Computed values

FrPdO2 [Cmcm]
functional: PET-MAD-S 1.6 (machine-learned potential)
volume of the unit cell (Z = 4): 396.3 Å³
volume per atom: 24.77 Å³

ScVAsSe2 [C2/m]
functional: r²SCAN+rVV10
volume of the unit cell: 1670 Å³
number of atoms in the cell: 80

CoNiAgIr [Pmm2]
functional: GGA-PBEsol
volume of the unit cell (Z = 1): 52.62 Å³
volume per atom: 13.15 Å³

Mg3Al2Ge3As8 [I-43m]
functional: GGA-PBEsol
volume of the unit cell (64 atoms): 1560 Å³

silicon diphosphate (SiP2O7) [P63/m]
functional: LDA
volume of the unit cell (Z = 2): 223.1 Å³

BeZn4Se2Te3 [Cm]
functional: r²SCAN+rVV10
volume of the unit cell: 491.1 Å³
number of formula units Z: 2

Ba2CaSnTe4 [P2/m]
functional: GGA-PBEsol
volume of the unit cell: 291.6 Å³
number of atoms in the cell: 8

Zr2NiS4 [Cm]
functional: GGA-PBEsol
volume of the unit cell (Z = 2): 260.0 Å³

HgGa4As4Se [R3m]
functional: HSE06+D3
volume of the unit cell (hexagonal axes, 30 atoms): 692.1 Å³

K2Nb4Mo2O17 [P-3m1]
functional: HSE06
volume of the unit cell: 390.5 Å³
number of formula units Z: 1

HfIr5Be2 [P4/mmm]
functional: r²SCAN
volume of the unit cell (Z = 1): 104.6 Å³

wurtzite AlP [P63mc]
functional: rSCAN
volume of the unit cell (Z = 2): 81.99 Å³

lutetium orthotantalate (LuTaO4) [P2/c]
functional: HSE06
volume of the unit cell: 148.4 Å³
number of formula units Z: 2

lead zirconate titanate 50/50 (Pb2ZrTiO6) [P4/mmm]
functional: MACE-MPA-0 (machine-learned potential)
volume of the unit cell (10 atoms): 137.0 Å³

BiPtTe [P213]
functional: r²SCAN+rVV10
volume of the unit cell: 299.4 Å³
number of formula units Z: 4

La3NiSi3 [Imm2]
functional: r²SCAN
volume of the unit cell: 330.4 Å³
number of atoms in the cell: 14
volume per atom: 23.60 Å³

rocksalt cadmium(II) sulfide [Fm-3m]
functional: LDA
volume of the unit cell: 152.3 Å³
number of formula units Z: 4

calcium diiodide (CaI2) [P-3m1]
functional: PBEsol+D3(BJ)
volume of the unit cell: 105.7 Å³
number of formula units Z: 1

CuCd2Zn5O8 [P3m1]
functional: SevenNet-0 (machine-learned potential)
volume of the unit cell: 213.9 Å³
number of atoms in the cell: 16
volume per atom: 13.37 Å³

Ni2Ag2Zn [I4/mmm]
functional: GGA-PBEsol
volume of the unit cell (10 atoms): 132.8 Å³
volume per atom: 13.28 Å³

VCoAs [Pnma]
functional: r²SCAN
volume of the unit cell (12 atoms): 154.4 Å³
volume per atom: 12.87 Å³

Ti3Co2PtSi3 [Cm]
functional: r²SCAN
volume of the unit cell: 265.4 Å³
number of atoms in the cell: 18

NbW4Mo [P3m1]
functional: r²SCAN+rVV10
volume of the unit cell: 96.68 Å³
number of atoms in the cell: 6

ScAgCuIn [F-43m]
functional: SevenNet-l3i5 (machine-learned potential)
volume of the unit cell: 290.4 Å³
number of formula units Z: 4

MoPt2 [Immm]
functional: PET-OMat-S (machine-learned potential)
volume of the unit cell: 92.16 Å³
number of formula units Z: 2

In3Al2GaP6 [C2/m]
functional: r²SCAN
volume of the unit cell (Z = 2): 444.3 Å³

YNi2Zn5 [Immm]
functional: r²SCAN
volume of the unit cell (Z = 2): 246.7 Å³
volume per atom: 15.42 Å³

Sr16MnCr7W8O48 [I4/m]
functional: r²SCAN+U
volume of the unit cell: 1955 Å³
number of atoms in the cell: 160

carbon dioxide-III [Cmce]
functional: PBEsol+D3
volume of the unit cell: 157.5 Å³
number of formula units Z: 4
volume per atom: 13.12 Å³

hcp scandium
functional: GGA-PBE
volume of the unit cell (2 atoms): 49.27 Å³

Nb8Ru3Cu5 [P4mm]
functional: r²SCAN
volume of the unit cell (16 atoms): 246.2 Å³
volume per atom: 15.39 Å³

Ca2Co12Si7 [P-6]
functional: r²SCAN
volume of the unit cell (21 atoms): 260.4 Å³